DFT results

| formula | theory | remark | result |
|---|---|---|---|
| interface of PbTi0.25Hf0.75O3 with Ca0.5Pb0.5Sn0.5Ti0.5O3 (substrate: Ca0.5Pb0.5Sn0.5Ti0.5O3(001)) | a dielectric-dependent hybrid+SOC | - | VBO (PbTi0.25Hf0.75O3 − Ca0.5Pb0.5Sn0.5Ti0.5O3) -0.169 eV; calculated energy gap of PbTi0.25Hf0.75O3 2.854 eV; calculated energy gap of Ca0.5Pb0.5Sn0.5Ti0.5O3 3.414 eV |
| interface of Ca0.5Sr0.5SnO3 with SrTi0.25Zr0.75O3 (substrate: Ca0.5Sr0.5SnO3(001)) | a dielectric-dependent hybrid+SOC | - | VBO (Ca0.5Sr0.5SnO3 − SrTi0.25Zr0.75O3) -0.412 eV; calculated energy gap of Ca0.5Sr0.5SnO3 4.622 eV; calculated energy gap of SrTi0.25Zr0.75O3 4.791 eV |
| interface of In0.75Al0.25As0.3125P0.125Sb0.5625 with Hg0.3125Mg0.6875S0.125Te0.875 (substrate: MgSe0.1875Te0.8125(110)) | HSE06+SOC | - | VBO (In0.75Al0.25As0.3125P0.125Sb0.5625 − Hg0.3125Mg0.6875S0.125Te0.875) 0.820 eV; calculated energy gap of In0.75Al0.25As0.3125P0.125Sb0.5625 0.211 eV; calculated energy gap of Hg0.3125Mg0.6875S0.125Te0.875 1.55 eV |
| interface of PbTiO3 with CaSnO3 (substrate: Sr0.5Pb0.5Hf0.5Ti0.5O3(001)) | a dielectric-dependent hybrid+SOC | - | VBO (PbTiO3 − CaSnO3) 1.88 eV; calculated energy gap of PbTiO3 2.34 eV; calculated energy gap of CaSnO3 4.74 eV |
| interface of In0.25Ga0.75P0.4375Sb0.5625 with InP (substrate: InP(001)) | HSE06+SOC | - | VBO (In0.25Ga0.75P0.4375Sb0.5625 − InP) 0.786 eV; calculated energy gap of In0.25Ga0.75P0.4375Sb0.5625 0.853 eV; calculated energy gap of InP 1.384 eV |
| interface of Ga0.5Al0.5N with Ga0.125Al0.875N (substrate: AlN(0001)) | HSE06+SOC | this method failed a lab check: barrier for holes | VBO (Ga0.5Al0.5N − Ga0.125Al0.875N) 0.405 eV |
| interface of Ge with Al0.8125Ga0.1875As0.875P0.125 (substrate: Ge(110)) | HSE06+SOC | - | VBO (Ge − Al0.8125Ga0.1875As0.875P0.125) 1.181 eV; calculated energy gap of Ge 0.716 eV; calculated energy gap of Al0.8125Ga0.1875As0.875P0.125 1.984 eV |
| interface of Al0.5625Ga0.4375As0.3125Sb0.6875 with In0.1875Al0.3125Ga0.5Sb (substrate: InAs(001)) | HSE06+SOC | - | VBO (Al0.5625Ga0.4375As0.3125Sb0.6875 − In0.1875Al0.3125Ga0.5Sb) -0.285 eV; calculated energy gap of Al0.5625Ga0.4375As0.3125Sb0.6875 1.095 eV; calculated energy gap of In0.1875Al0.3125Ga0.5Sb 0.923 eV |
| In0.5Ga0.5As/MgS0.75Te0.25 on In0.4375Al0.5625As(110) | HSE06+SOC | - | VBO (In0.5Ga0.5As − MgS0.75Te0.25) 1.38 eV; calculated energy gap of In0.5Ga0.5As 0.698 eV; calculated energy gap of MgS0.75Te0.25 3.08 eV |
| interface of β-Ga2O3 with β-Ga1.25Al0.75O3 (substrate: β-Ga1.25Al0.75O3(001)) | a dielectric-dependent hybrid+SOC | this method failed a lab check: barrier for holes | VBO (β-Ga2O3 − β-Ga1.25Al0.75O3) 0.039 eV |
| interface of LaGaO3 with Bi0.5Y0.5ScO3 (substrate: Bi0.5Y0.5ScO3(001)) | a dielectric-dependent hybrid+SOC | - | VBO (LaGaO3 − Bi0.5Y0.5ScO3) -0.897 eV; calculated energy gap of LaGaO3 5.478 eV; calculated energy gap of Bi0.5Y0.5ScO3 4.198 eV |
| interface of LaScO3 with Sr0.5Pb0.5Zr0.25Hf0.75O3 (substrate: LaScO3(001)) | a dielectric-dependent hybrid+SOC | - | VBO (LaScO3 − Sr0.5Pb0.5Zr0.25Hf0.75O3) -0.780 eV; calculated energy gap of LaScO3 6.168 eV; calculated energy gap of Sr0.5Pb0.5Zr0.25Hf0.75O3 4.273 eV |